{"compound": "Ra4TeSeF4", "space_group": "Cmmm", "method": "sX-LDA", "unit cell volume [Å³]": 521.9, "number of formula units Z": 2, "volume per atom [Å³]": 26.10}
{"compound": "SnCSi10", "space_group": "C222", "method": "GGA-PBEsol", "unit cell volume (Z = 2) [Å³]": 452.2}
{"compound": "Ba3As2Sb", "space_group": "P-62m", "method": "HSE06 hybrid DFT", "unit cell volume [Å³]": 462.0, "number of formula units Z": 2}
{"compound": "Sr2PdPtAs2", "space_group": "Pc", "method": "HSE06 hybrid DFT", "unit cell volume [Å³]": 279.1, "number of formula units Z": 2, "volume per atom [Å³]": 23.26}
{"compound": "TaW6Ru", "space_group": "P4/mmm", "method": "GGA-PBEsol", "unit cell volume (8 atoms) [Å³]": 125.2, "volume per atom [Å³]": 15.64}
{"compound": "Hf2Zr2CN3", "space_group": "R-3m", "method": "GGA-PBEsol", "unit cell volume (hexagonal axes, Z = 3) [Å³]": 283.7}
{"compound": "RbAuI3", "space_group": "C2/m", "method": "MACE-MPA-0 (machine-learned potential)", "unit cell volume [Å³]": 883.2, "number of formula units Z": 4, "volume per atom [Å³]": 44.16}
{"compound": "BeHg3Te4", "space_group": "P-43m", "method": "GGA-PBE", "unit cell volume [Å³]": 262.6, "number of formula units Z": 1}